Computed values

Task: estimate the r2SCAN shifted to the HSE06 gap result for K₄CaUSi₄O₁₄ (#118).
Answer: refractive index at long wavelengths 1.63, electronic permittivity 2.64, refractive index at 589 nm 1.65, birefringence at long wavelengths 0.030, birefringence at 589 nm 0.025 and Abbe number 44

Q: What does r2SCAN give for Na₂PbV₂O₇ (#155)?
A: The mean electron effective mass is 5.60 m_e.

Q: What does r2SCAN give for WFe₃Al₂ (#123)?
A: The Neel temperature is 779 K, the mean field temperature is 1060 K, the Curie Weiss temperature is -963 K, the magnon bandwidth is 368 meV and the fastest magnon speed is 89 km/s.

Task: estimate the PBEsol result for BeZnTe₂ (#122).
Answer: mean electron effective mass 0.34 m_e

Q: What does r2SCAN+rVV10 with HSE06 band edges give for the half-Heusler VFeSb(110)/tetragonal ZrO₂(100) heterointerface, fit 2?
A: The valence offset (film less substrate) is 3.32 eV and the conduction offset (film less substrate) is -0.927 eV.

Q: What does r2SCAN+rVV10 give for C₈H₁₆MnN₆O₈ (#14)?
A: The mean Bader charge (Mn) is 1.61 e, the mean Bader charge (C) is 0.90 e, the mean Bader charge (O) is -1.28 e, the mean Bader charge (N) is -1.36 e and the mean Bader charge (H) is 0.60 e.

Q: What does PBEsol give for Mg₃AlSn₄ (#47)?
A: The density of states within about 0.2 eV of the Fermi level is 0.433 states/eV per atom.

Q: What does r2SCAN give for the (011̄2) facet of Pd₃Tl₂S₂ (#166) (PdTl₂-terminated, with S beneath)?
A: The work function is 3.88 eV.